DFT results

compound & space group & case & method & remark & result \\
\hline
Ba2ScO3F & I4mm & Cr on Sc's site & r2SCAN with HSE06 band edges & - & acceptor ionization energy (0/-) 4.42 eV; (0/-) CTL below the CBM 0.62 eV \\
rhombohedral CaSiB2O6 & R-3 & calcium-site vacancy (VCa) & DD-RSH-CAM & - & (+/0) CTL above the VBM 2.91 eV; donor ionization energy (+/0) 7.36 eV; acceptor ionization energy (0/-) 3.01 eV; (0/-) CTL below the CBM 7.25 eV; (-/2-) CTL above the VBM 3.24 eV; (-/2-) CTL below the CBM 7.02 eV \\
α-quartz silicon dioxide & P3_221 & complex formed by a magnesium-on-silicon substitution and a magnesium-on-silicon substitution (MgSi–MgSi) & DFT-HSE06 & Mg_Si–Mg_Si can rearrange into a lower defect & acceptor ionization energy (0/-) 3.02 eV; (0/-) CTL below the CBM 4.76 eV; (-/2-) CTL above the VBM 4.19 eV; (-/2-) CTL below the CBM 3.59 eV \\
monoclinic zirconium dioxide & - & scandium-on-zirconium substitution (ScZr) & DFT-HSE06 & the host may rearrange around Sc_Zr(+1) & (+/0) CTL above the VBM 0.34 eV; donor ionization energy (+/0) 4.87 eV \\